Simulation summary

According to AM05, tetragonal ordered Sr0.8Ca0.2S in I4/mmm, No. 139 has a calculated smallest direct gap of 2.402 eV.
At the DFT-PBEsol level, rhombohedral Zn4Cd2MgTe7 in R3m, No. 160 shows a calculated smallest direct gap of 0.832 eV.
At the DFT-r2SCAN level, InGa2AlSb4 in Amm2 (-1% biaxial strain in the (100) plane) shows a calculated smallest direct gap of 0.514 eV.
At the DFT-PBEsol level, BaCu2O2 in I41/amd (+1% biaxial strain in the (001) plane) shows a calculated smallest direct gap of 1.176 eV.
At the DSH level, orthorhombic Ti2PbO5 in Pmmn, No. 59 (on the lattice of CaTi2O5) shows a calculated smallest direct gap of 4.449 eV.
At the HSE06+D3(BJ) level, triclinic C34H26 in P-1, No. 2 (at 1 GPa) shows a calculated smallest direct gap of 2.532 eV.
At the DFT (LDA) level, trigonal Nb3TeI7 in P3m1, No. 156 (+1.6% uniaxial strain along [11-20]) shows a calculated smallest direct gap of 0.401 eV.
At the DFT-PBEsol level, Ge2C3 in C2/m (remark: doubtful: two programs disagree under PBEsol) shows a calculated smallest direct gap of 0.546 eV.
At the DFT-HSE06 level, tetragonal In5P2As2Sb in I-4m2, No. 119 shows a calculated smallest direct gap of 0.498 eV.
According to DFT-HSE06, monoclinic GaInMg4Sb2N8 in Pm, No. 6 has a calculated smallest direct gap of 2.420 eV.
At the DD-RSH-CAM level, trigonal GaIn2P3 in P3m1, No. 156 (-2.25% biaxial strain in the (0001) plane) shows a calculated smallest direct gap of 1.392 eV.
At the TPSS level, Ge3Si in P-3m1 shows a calculated smallest direct gap of 0.238 eV.